Calculated properties

We ran PBEsol+U on CdO in F-43m and found that its volume of the conventional unit cell is 130.0 Å³ and its number of atoms in the cell is 8.
We ran GGA-PBEsol on IrAgCu2 in P4/mmm, no. 123 and found that its unit cell volume (4 atoms) is 53.62 Å³.